Computed values

1. PdCa8 [Fm-3m, No. 225]: r²SCAN volume of the unit cell (36 atoms) 1429 Å³
2. AgCdZr6 [Pm-3, No. 200]: LDA volume of the unit cell 162.2 Å³, number of atoms in the cell 8, volume per atom 20.27 Å³
3. pseudobrookite TiSc2O5: r2SCAN+rVV10 volume of the unit cell 397.1 Å³, number of atoms in the cell 32, volume per atom 12.41 Å³
4. ZnScInO4 [R3m, No. 160]: LDA volume of the unit cell (hexagonal axes, Z = 3) 256.9 Å³, volume per atom 12.23 Å³
5. Lu4Se3S [Pm-3m, No. 221]: r²SCAN volume of the unit cell 170.9 Å³, number of formula units Z 1
6. Li2GeVO5 [P4/nmm]: r²SCAN volume of the unit cell 190.8 Å³, number of atoms in the cell 18
7. MoNb3 [Fm-3m, No. 225]: SOGGA volume of the unit cell (16 atoms) 267.0 Å³
8. NiZnLaGe2 [I-4m2, No. 119]: r2SCAN+rVV10 volume of the unit cell 179.6 Å³, number of atoms in the cell 10, volume per atom 17.96 Å³